Calculations on Cd$_{4}$STe$_{3}$ in Cm with Stillinger-Weber (force field) yield a cell volume (16 atoms) of 504.2 Å³ and a volume per atom of 31.52 Å³. With r2SCAN, we obtain for K2ZnF4 in I4/mmm a unit cell volume (14 atoms) of 213.6 Å³ and a volume per atom of 15.26 Å³. With MACE-MPA-0 (machine-learned potential), we obtain for WMnAs in P4/nmm a conventional cell volume of 85.22 Å³, a number of atoms in the cell of 6 and a volume per atom of 14.20 Å³. With PBEsol, we obtain for YF3 in Pm-3m a conventional cell volume (Z = 1) of 80.29 Å³.